Simulation summary

According to r²SCAN+rVV10 shifted to the HSE06 gap, Fr$_2$AgAs [Cmcm, #63] has a refractive index extrapolated to infinite wavelength of 2.70, an electronic dielectric constant of 7.28, a n at 589 nm of 3.45, an optical anisotropy Δn in the long-wavelength limit of 0.262, an optical birefringence at 589 nm of 0.792 and a direct absorption onset at α = 1 μm⁻¹ of 1.75 eV.

According to r²SCAN+rVV10 shifted to the HSE06 gap, NdYI$_6$ [C2, #5] has a refractive index extrapolated to infinite wavelength of 2.08, an electronic dielectric constant of 4.32, a n at 589 nm of 2.18, an optical anisotropy Δn in the long-wavelength limit of 0.033, an optical birefringence at 589 nm of 0.044 and a reciprocal dispersive power of 15.

According to r²SCAN shifted to the HSE06 gap, RaHgF$_4$ [C2/c, #15] has a refractive index extrapolated to infinite wavelength of 1.60, an electronic dielectric constant of 2.55, a n at 589 nm of 1.61, an optical anisotropy Δn in the long-wavelength limit of 0.044, an optical birefringence at 589 nm of 0.046 and a reciprocal dispersive power of 52.

At the r²SCAN+rVV10 shifted to the HSE06 gap level, Rb$_2$BaPb$_2$S$_4$ [C2/m, #12] shows a refractive index extrapolated to infinite wavelength of 2.39, an electronic dielectric constant of 5.69, a n at 589 nm of 2.67, an optical anisotropy Δn in the long-wavelength limit of 0.182, an optical birefringence at 589 nm of 0.339 and a direct absorption onset at α = 1 μm⁻¹ of 2.02 eV.

According to r²SCAN+rVV10 shifted to the HSE06 gap, CaCuCl3 [C2/c] has a refractive index extrapolated to infinite wavelength of 1.78, an electronic dielectric constant of 3.18, a n at 589 nm of 1.82, an optical anisotropy Δn in the long-wavelength limit of 0.052, an optical birefringence at 589 nm of 0.054 and a reciprocal dispersive power of 32.

According to r²SCAN+rVV10 shifted to the HSE06 gap, CsTiSe$_2$ [C2/c, #15] has a refractive index extrapolated to infinite wavelength of 2.18, an electronic dielectric constant of 4.75, a n at 589 nm of 2.34, an optical anisotropy Δn in the long-wavelength limit of 0.406, an optical birefringence at 589 nm of 0.558 and a direct absorption onset at α = 1 μm⁻¹ of 2.04 eV.

According to r²SCAN shifted to the HSE06 gap, Na3NbF8 [C2/c] has a refractive index extrapolated to infinite wavelength of 1.50, an electronic dielectric constant of 2.25, a n at 589 nm of 1.51, an optical anisotropy Δn in the long-wavelength limit of 0.033, an optical birefringence at 589 nm of 0.034 and a reciprocal dispersive power of 62.

According to r²SCAN+rVV10 shifted to the HSE06 gap, CeYH$_2$I$_4$ [P-6m2, #187] has a refractive index extrapolated to infinite wavelength of 2.07, an electronic dielectric constant of 4.30, a n at 589 nm of 2.12, an optical anisotropy Δn in the long-wavelength limit of 0.024, an optical birefringence at 589 nm of 0.033 and a reciprocal dispersive power of 31.

At the r²SCAN shifted to the HSE06 gap level, K$_2$RhH$_2$F$_8$ [P2$_1$/c, #14] shows a refractive index extrapolated to infinite wavelength of 1.51, an electronic dielectric constant of 2.29, a n at 589 nm of 1.54, an optical anisotropy Δn in the long-wavelength limit of 0.074, an optical birefringence at 589 nm of 0.099 and a direct absorption onset at α = 1 μm⁻¹ of 2.63 eV.

At the r²SCAN+rVV10 shifted to the HSE06 gap level, Nb3TeI4Cl3 [P3m1] shows a refractive index extrapolated to infinite wavelength of 2.75, an electronic dielectric constant of 7.56, a n at 589 nm of 2.99, an optical anisotropy Δn in the long-wavelength limit of 0.415, an optical birefringence at 589 nm of 0.142 and a direct absorption onset at α = 1 μm⁻¹ of 1.57 eV.

At the r²SCAN shifted to the HSE06 gap level, zinc chromate [P2$_1$/c, #14] shows a refractive index extrapolated to infinite wavelength of 2.19, an electronic dielectric constant of 4.80, a n at 589 nm of 2.31, an optical anisotropy Δn in the long-wavelength limit of 0.031, an optical birefringence at 589 nm of 0.035 and a reciprocal dispersive power of 14.

At the r²SCAN shifted to the HSE06 gap level, CaBiGa$_2$O$_6$ [R3, #146] shows a refractive index extrapolated to infinite wavelength of 2.42, an electronic dielectric constant of 5.83, a n at 589 nm of 2.62, an optical anisotropy Δn in the long-wavelength limit of 0.031, an optical birefringence at 589 nm of 0.917 and a direct absorption onset at α = 1 μm⁻¹ of 1.39 eV.

At the r²SCAN+rVV10 shifted to the HSE06 gap level, Bi$_4$MnTe$_7$ [C2/m, #12] shows a refractive index extrapolated to infinite wavelength of 4.53, an electronic dielectric constant of 20.5, a n at 589 nm of 5.63, an optical anisotropy Δn in the long-wavelength limit of 0.607, an optical birefringence at 589 nm of 0.396 and a direct absorption onset at α = 1 μm⁻¹ of 1.32 eV.

At the r²SCAN+rVV10 shifted to the HSE06 gap level, Tl$_3$LaSm$_2$S$_6$ [C2/m, #12] shows a refractive index extrapolated to infinite wavelength of 2.56, an electronic dielectric constant of 6.53, a n at 589 nm of 2.73, an optical anisotropy Δn in the long-wavelength limit of 0.031, an optical birefringence at 589 nm of 0.041 and a direct absorption onset at α = 1 μm⁻¹ of 3.18 eV.

At the r²SCAN shifted to the HSE06 gap level, Bi$_3$O$_2$(AsO$_4$)$_2$ [P-1, #2] shows a refractive index extrapolated to infinite wavelength of 2.14, an electronic dielectric constant of 4.59, a n at 589 nm of 2.35, an optical anisotropy Δn in the long-wavelength limit of 0.178, an optical birefringence at 589 nm of 0.404 and a direct absorption onset at α = 1 μm⁻¹ of 2.20 eV.

According to r²SCAN+U shifted to the HSE06 gap, MnIn$_2$SnO$_6$ [R-3, #148] has a refractive index extrapolated to infinite wavelength of 1.99, an electronic dielectric constant of 3.94, a n at 589 nm of 2.06, an optical anisotropy Δn in the long-wavelength limit of 0.095, an optical birefringence at 589 nm of 0.100 and a direct absorption onset at α = 1 μm⁻¹ of 2.71 eV.

According to r²SCAN+rVV10 shifted to the HSE06 gap, Ba$_2$AmS$_6$ [P4$_2$/nmc, #137] has a refractive index extrapolated to infinite wavelength of 2.98, an electronic dielectric constant of 8.85, a n at 589 nm of 1.66, an optical anisotropy Δn in the long-wavelength limit of 0.326, an optical birefringence at 589 nm of 0.685 and a direct absorption onset at α = 1 μm⁻¹ of 0.98 eV.

At the r²SCAN+rVV10 shifted to the HSE06 gap level, FrCeCdSe3 [Cmcm] shows a refractive index extrapolated to infinite wavelength of 2.13, an electronic dielectric constant of 4.53, a n at 589 nm of 2.20, an optical anisotropy Δn in the long-wavelength limit of 0.084, an optical birefringence at 589 nm of 0.097 and a reciprocal dispersive power of 22.

According to r²SCAN shifted to the HSE06 gap, Rb4Y3PuO8 [R-3m] has a refractive index extrapolated to infinite wavelength of 1.88, an electronic dielectric constant of 3.53, a n at 589 nm of 1.97, an optical anisotropy Δn in the long-wavelength limit of 0.086, an optical birefringence at 589 nm of 0.108 and a direct absorption onset at α = 1 μm⁻¹ of 2.31 eV.

According to r²SCAN shifted to the HSE06 gap + spin-orbit coupling, Cs$_2$PbCu$_2$Cl$_6$ [C2/m, #12] has a refractive index extrapolated to infinite wavelength of 1.89, an electronic dielectric constant of 3.57, a n at 589 nm of 1.98, an optical anisotropy Δn in the long-wavelength limit of 0.069, an optical birefringence at 589 nm of 0.094 and a reciprocal dispersive power of 12.

At the r²SCAN shifted to the HSE06 gap level, Zr$_2$Pt$_2$AlSb [I-42d, #122] shows a refractive index extrapolated to infinite wavelength of 3.92, an electronic dielectric constant of 15.4, a n at 589 nm of 5.22, an optical anisotropy Δn in the long-wavelength limit of 0.019, an optical birefringence at 589 nm of 0.068 and a direct absorption onset at α = 1 μm⁻¹ of 1.57 eV.

At the r²SCAN shifted to the HSE06 gap level, LiZrPtTl [F-43m, #216] shows a refractive index extrapolated to infinite wavelength of 4.16, an electronic dielectric constant of 17.3, a n at 589 nm of 6.51, a direct absorption onset at α = 1 μm⁻¹ of 2.08 eV, a calculated offset of the absorption onset above the band gap of 0.80 eV and a direct absorption onset at α = 10 μm⁻¹ of 2.15 eV.

At the r²SCAN+rVV10 shifted to the HSE06 gap level, K(NH$_3$)$_2$Br [C2/c, #15] shows a refractive index extrapolated to infinite wavelength of 1.59, an electronic dielectric constant of 2.52, a n at 589 nm of 1.61, an optical anisotropy Δn in the long-wavelength limit of 0.037, an optical birefringence at 589 nm of 0.041 and a reciprocal dispersive power of 42.

According to r²SCAN shifted to the HSE06 gap + spin-orbit coupling, CaBiF$_5$ [C2/c, #15] has a refractive index extrapolated to infinite wavelength of 1.57, an electronic dielectric constant of 2.45, a n at 589 nm of 1.59, an optical anisotropy Δn in the long-wavelength limit of 0.030, an optical birefringence at 589 nm of 0.028 and a reciprocal dispersive power of 31.